Computed values

Formula	Space group	System	Functional	Remark	Result
MoGaAl4	Cmc2_1, no. 36	-	r²SCAN	-	calculated band gap 0.00 eV
GaSeS	Pmna	-	PET-MAD-S 1.6 (machine-learned potential)	-	lowest optical phonon at the zone centre (negative if imaginary) 50.48 cm⁻¹; mean lattice thermal conductivity at 300 K 2.478 W/(m K); mean lattice thermal conductivity at 300 K with a single isotope of each element 2.504 W/(m K)
La5Ru2In	I4/mcm	-	r²SCAN	-	energy of formation -0.40 eV/atom
MgCoSn	P4/nmm	-	PBEsol+DMFT	-	largest lasting moment of a d shell in the paramagnet 0.255 μB; largest instantaneous moment of a d shell 1.371 μB; mass enhancement of the quasiparticles 1.423
non-crystalline ZrIrNiHf (atomic ratio Zr:Ir:Ni:Hf = 62:14:14:10)	-	-	r²SCAN	a learned potential made the glass	density 9.094 g/cm³; mean coordination 12.387; mean bond length 3.052 Å; formation energy -0.337 eV/atom
NaCr2CmO8	I-4m2	-	r²SCAN	-	largest spin moment within a sphere 6.42 μB
Ru3PtAl4	R-3m	-0.75% biaxial strain in the (0001) plane	MVS	-	density of states within about 0.2 eV of the Fermi level 0.308 states/eV per atom
HfO2	Pa-3	on the lattice of PtO2	GGA-PBEsol	-	mean electron mass 0.55 m_e
Mg2Rh3Sn2	R-3m, no. 166	-	r²SCAN	-	permittivity at 633 nm (ε1) -4.8; permittivity at 633 nm (ε2) 16
Cu2Al2S3Te	C2	As substituting for Te, 1 in 4	LDA	doubtful: it includes the strain energy of another functional's geometry	substitution energy 0.80 eV
Li2MgHgI6	R3, no. 146	-	r2SCAN+rVV10	-	mean Bader basin volume (Li) 4.2 Å³; mean Bader basin volume (Mg) 6.7 Å³; mean Bader basin volume (Hg) 27.9 Å³; mean Bader basin volume (I) 47.7 Å³
Bi2S2BrCl	Pmm2, no. 25	-	HSE	-	calculated band gap 2.13 eV
W3Se2Te4	P3m1	-	LDA	-	hole mass (harmonic mean over directions) 0.658 m_e
MoSi2-type Au2Al	I4/mmm, no. 139	-	EAM (force field)	without LO-TO splitting	top optical phonon 225 cm-1
GaAlTe3	Cc	Te on Ga's site	r2SCAN+rVV10 with HSE06 band edges	-	unpaired electrons (charge +1) 0.00; unpaired electrons (charge 0) 1; unpaired electrons (charge -1) 0.00; unpaired electrons (charge -2) 1; unpaired electrons (charge -3) 0.00
AgScW2O8	C2/c, no. 15	-	r²SCAN	-	electron Frohlich coupling 2.65; electron polaron binding 199 meV; mean longitudinal polar phonon 72 meV
PdPtCuZn	F-43m	-	r²SCAN	-	plasma frequency 5.96 eV; rms Fermi velocity 10.5 ×10⁵ m/s; resistivity times mean free path 14.7 ×10⁻¹⁶ Ω m²
CuScSeS	C2/m, no. 12	hole-type charge carriers	HSE06 + spin-orbit coupling	-	Seebeck coefficient at 300 K (doping 1e+18 per cm³) 394 μV/K; Seebeck coefficient at 300 K (doping 1e+19 per cm³) 207 μV/K; Seebeck coefficient at 300 K (doping 1e+20 per cm³) 83 μV/K; Seebeck coefficient at 300 K (doping 1e+21 per cm³) 53 μV/K
SrBi	C2/m, no. 12	-	r2SCAN+rVV10	-	volume 36.5 Å³/atom
FeCu7	I4/mmm, no. 139	-	EAM (force field)	-	elastic constant C44 74.52 GPa; Poisson's ratio (Hill average) 0.354; longitudinal speed of sound in a polycrystal 4.694 km/s; transverse speed of sound in a polycrystal 2.229 km/s; elastic Debye temperature 327.4 K
SrAu2In	R-3m	-	vdW-DF2	-	density of states within about 0.4 eV of the Fermi level 0.481 states/eV per atom
Sr2LaInSe5	Cmc2_1, no. 36	-	r2SCAN+rVV10	-	mean electron mass 0.27 m_e
amorphous Hf50Ta50 oxide	-	-	r2SCAN+rVV10	a learned potential made the glass	harmonic heat capacity (100 K) 0.119 J/(g K); harmonic heat capacity (150 K) 0.176 J/(g K); harmonic heat capacity (200 K) 0.220 J/(g K); harmonic heat capacity (250 K) 0.254 J/(g K); harmonic heat capacity (300 K) 0.279 J/(g K); harmonic heat capacity (400 K) 0.313 J/(g K)
Ga3Al4As2Sb5	P1, no. 1	V_{Al}⁰ (site 2 of 4), 28-atom host supercell, chemical potentials taken from the elemental phases	PBEsol+D3(BJ)	doubtful: it includes the strain energy of another functional's geometry	defect formation energy 2.49 eV
Sr2MgP2	Cmc2_1, no. 36	-	r2SCAN+rVV10 and r2SCAN	-	largest longitudinal e 0.39 C/m²; largest longitudinal d 9.8 pC/N; largest shear d 16.7 pC/N; size of hydrostatic d 1.6 pC/N; largest longitudinal g 77.8 mV m/N; largest thickness coupling k2 1.8 %
SrNbO3	Cmcm, no. 63	-	r²SCAN	-	unscreened plasma energy of free electrons 3.64 eV; least unscreened plasma energy over polarisations 0.81 eV; lowest plasmon 2.48 eV; interband onset 3.95 eV; width of clear window above plasmon 1.47 eV; sunlight absorbed by an opaque piece 56 %
CrRhBr6	C2, no. 5	temp. 600 K	r2SCAN+U+rVV10	-	median free path (heat carriers) 16 nm; median speed (heat carriers) 1.8 km/s; median lifetime (heat carriers) 8.0 ps
SbP3O9	Cc, no. 9	-	r²SCAN	-	elastic constant (C44) 20.2 GPa; elastic constant (C55) 32.2 GPa; elastic constant (C66) 19.8 GPa; elastic constant (C15) -5.3 GPa; elastic constant (C25) 10.9 GPa; elastic constant (C35) 10.2 GPa
RbBiSnBr6	P312	-	r2SCAN+rVV10	-	energy of formation -1.07 eV/atom
NbS2	R-3m	-	r2SCAN+rVV10	-	states at the Fermi level per eV per atom of its element (Nb 4d) 1.32; states at the Fermi level per eV per atom of its element (S 3p) 0.23
Rb2KZn2F7	I4/mmm	-	r²SCAN	-	electron mass (in the ab plane) 0.48 m_e; electron mass (along c) 0.51 m_e
Na2Ba2UO2S4	P-1	interstitial H	HSE	-	transition level above valence band (+1/0) 1.23 eV; transition level below conduction band (+1/0) 1.33 eV